Q: What does r²SCAN give for monoclinic Cs3GdO8P2 (space group P21)?
A: The hole mass (along b) is 40 m_e.

Task: estimate the r²SCAN result for cubic MgZrNiRh intermetallic (space group F-43m).
Answer: mean Bader basin volume (Mg) 5.3 Å³, mean Bader basin volume (Zr) 13.6 Å³, mean Bader basin volume (Ni) 18.7 Å³ and mean Bader basin volume (Rh) 25.0 Å³

Q: What does r²SCAN with HSE06 band edges give for a Cl dopant on a S site in sulvanite Cu3S4V (space group P-43m)?
A: The zero phonon line (electron capture at charge +1) is 1.15 eV, the relaxation energy (electron capture at charge +1) is 0.11 eV, the mean phonon energy (electron capture at charge +1) is 36 meV, the lower bound on the Huang Rhys factor (electron capture at charge +1) is 2.9, the classical barrier to nonradiative capture (electron capture at charge +1) is 2.56 eV and the emission peak if radiative (electron capture at charge +1) is 1.04 eV.

Q: What does HSE give for Zn4SeTe3 (space group P-4m2)?
A: The calculated band gap is 2.11 eV.